First-principles data

| compound | symmetry | experimental value | theory | remark | result |
|---|---|---|---|---|---|
| Mg2VRh4Al | Fd-3m | - | DFT (r2SCAN) | - | theoretical density 8.07 g/cm³; decomposition energy (negative if stable) 23 meV atom⁻¹; E_coh per atom 4.88 eV atom⁻¹; density of states at the Fermi level 0.21 per eV per atom |
| a-Ge33Sb24Se24S19 | - | - | r2SCAN+rVV10 | a learned potential made the glass | density (d) 4.719 g/cm³; Young's modulus of elasticity 31.137 GPa; mean coordination number 2.943; average bond length d_avg 2.523 Å; formation energy -0.098 eV atom⁻¹ |
| Hf2Sn | #194 | - | r2SCAN+rVV10 | - | theoretical density 12.49 g/cm³; decomposition energy (negative if stable) 61 meV atom⁻¹; E_coh per atom 5.97 eV atom⁻¹; density of states at the Fermi level 0.29 per eV per atom |
| CaCu9Sn4 | #140 | - | DFT (r2SCAN) | - | theoretical density 7.95 g/cm³; decomposition energy (negative if stable) 0 meV atom⁻¹; E_coh per atom 3.69 eV atom⁻¹; density of states at the Fermi level 0.19 per eV per atom |
| Ba2O3Sr | #164 | - | DFT (r2SCAN) | - | theoretical density 5.715 g/cm³; mean NN distance 2.691 Å; lattice parameter a 3.823 Å; lattice parameter c 9.419 Å; average distance from the O site to its 6 nearest neighbors 2.709 Å |
| As2Cu2Sc | #164 | - | r2SCAN+rVV10 | - | theoretical density 6.33 g/cm³; decomposition energy (negative if stable) 11 meV atom⁻¹; E_coh per atom 4.36 eV atom⁻¹; density of states at the Fermi level 0.40 per eV per atom |
| GeO2Ti | #10 | - | r2SCAN+U | - | theoretical density 4.37 g/cm³; decomposition energy (negative if stable) 209 meV atom⁻¹; density of states at the Fermi level 0.04 per eV per atom |
| HRbS | #11 | - | r2SCAN+rVV10 | - | theoretical density 2.56 g/cm³; decomposition energy (negative if stable) 13 meV atom⁻¹; E_coh per atom 3.00 eV atom⁻¹ |
| AlCuSe4Zn2 | #121 | - | DFT (r2SCAN) | - | theoretical density 5.03 g/cm³; decomposition energy (negative if stable) 0 meV atom⁻¹; E_coh per atom 3.37 eV atom⁻¹ |
| brezinaite (Cr3S4) | #12 | density 4.12 g/cm³ (brezinaite, calculated from X-ray cell) | DFT (r2SCAN) | - | theoretical density 4.03 g/cm³; decomposition energy (negative if stable) -11 meV atom⁻¹; E_coh per atom 4.20 eV atom⁻¹; density of states at the Fermi level 0.19 per eV per atom |
| ordered Zn0.75Hg0.25Se0.5Te0.5 | #38 | - | hybrid DFT (HSE06) | - | theoretical density 6.112 g/cm³; mean NN distance 2.563 Å; lattice parameter a 4.278 Å; unit-cell parameter b 8.527 Å; lattice parameter c 12.06 Å; average distance from the Zn site to its 4 nearest neighbors 2.586 Å |
| ordered Mg0.5Zn0.5Te0.125Se0.625S0.25 | #121 | - | DFT (r2SCAN) | - | theoretical density 4.04 g/cm³; decomposition energy (negative if stable) 26 meV atom⁻¹; E_coh per atom 3.25 eV atom⁻¹ |
| AlHf2N MAX phase | - | - | r2SCANh | - | theoretical density 10.60 g/cm³; decomposition energy (negative if stable) 38 meV atom⁻¹ |
| Cu2PS4 | #121 | - | DFT (r2SCAN) | - | theoretical density 3.49 g/cm³; decomposition energy (negative if stable) -3 meV atom⁻¹; E_coh per atom 3.61 eV atom⁻¹; density of states at the Fermi level 0.69 per eV per atom |
| Bi8Se9 | #166 | - | r2SCAN+rVV10 | - | theoretical density 7.82 g/cm³; decomposition energy (negative if stable) 4 meV atom⁻¹; E_coh per atom 3.01 eV atom⁻¹; density of states at the Fermi level 0.04 per eV per atom |
| CuN4Sc2Ta | #12 | - | DFT (r2SCAN) | - | theoretical density 6.64 g/cm³; decomposition energy (negative if stable) 237 meV atom⁻¹; E_coh per atom 6.16 eV atom⁻¹ |
| BaSr5N3H3 | P31m | - | DFT (PBEsol) | - | theoretical density 4.411 g/cm³; mean NN distance 2.581 Å; lattice parameter a 6.442 Å; lattice parameter c 6.500 Å; average distance d_avg from Ba to the 6 nearest atoms 2.784 Å; average distance d_avg from Sr to the 6 nearest atoms 2.684 Å |
| AgGePd3 | #57 | - | DFT (r2SCAN) | - | theoretical density 10.39 g/cm³; decomposition energy (negative if stable) 94 meV atom⁻¹; E_coh per atom 4.08 eV atom⁻¹; density of states at the Fermi level 0.32 per eV per atom |
| Ga2P4SnZn | #121 | - | DFT (r2SCAN) | - | theoretical density 4.34 g/cm³; decomposition energy (negative if stable) 6 meV atom⁻¹; E_coh per atom 3.38 eV atom⁻¹ |
| Ti3Si | P42/n | - | DFT (PBEsol) | - | theoretical density 4.50 g/cm³; decomposition energy (negative if stable) 27 meV atom⁻¹; density of states at the Fermi level 1.10 per eV per atom |
| AsI7 | #113 | - | r2SCAN+rVV10 | - | theoretical density 4.10 g/cm³; E_coh per atom 1.67 eV atom⁻¹ |
| AlGe2Ir2 | #164 | - | DFT (r2SCAN) | - | theoretical density 11.68 g/cm³; decomposition energy (negative if stable) 173 meV atom⁻¹; E_coh per atom 5.51 eV atom⁻¹; density of states at the Fermi level 0.20 per eV per atom |
| RhV | #141 | - | DFT (r2SCAN) | - | theoretical density 9.43 g/cm³; decomposition energy (negative if stable) 105 meV atom⁻¹; E_coh per atom 5.39 eV atom⁻¹; density of states at the Fermi level 0.80 per eV per atom |
| AgKTe3Zr | #11 | - | r2SCAN+rVV10 | - | theoretical density 5.62 g/cm³; decomposition energy (negative if stable) -45 meV atom⁻¹; E_coh per atom 3.88 eV atom⁻¹ |
| In2AlN2 | P-4 | - | DFT (r2SCAN) | - | theoretical density 6.14 g/cm³; decomposition energy (negative if stable) 57 meV atom⁻¹; E_coh per atom 4.23 eV atom⁻¹; density of states at the Fermi level 0.09 per eV per atom |
| ordered HgTe0.5S0.5 | #115 | - | r2SCAN+rVV10 | - | theoretical density 7.76 g/cm³ |
| Co2Sn7Y3 | #65 | - | DFT (r2SCAN) | - | theoretical density 7.33 g/cm³ |
| Ca12Fe8Zr7TiSi4O48 | P-1 | - | r2SCAN+U | - | theoretical density 4.15 g/cm³; decomposition energy (negative if stable) 2 meV atom⁻¹ |
| Hf2Sb | #139 | - | DFT (PBEsol) | - | theoretical density 12.42 g/cm³; decomposition energy (negative if stable) 31 meV atom⁻¹; density of states at the Fermi level 0.64 per eV per atom |
| zircon-type ScAsO4 | I41/amd | - | DFT (r2SCAN) | - | theoretical density 4.41 g/cm³; decomposition energy (negative if stable) -117 meV atom⁻¹; E_coh per atom 5.51 eV atom⁻¹ |
| In2SbTe | #123 | - | r2SCAN+rVV10 | - | theoretical density 6.98 g/cm³; decomposition energy (negative if stable) 67 meV atom⁻¹; E_coh per atom 2.90 eV atom⁻¹; density of states at the Fermi level 0.30 per eV per atom |
| a-Sb50As19S31 | - | - | r2SCAN+rVV10 | a learned potential made the glass | density (d) 5.004 g/cm³; Young's modulus of elasticity 27.806 GPa; mean coordination number 2.783; average bond length d_avg 2.636 Å; formation energy -0.029 eV atom⁻¹ |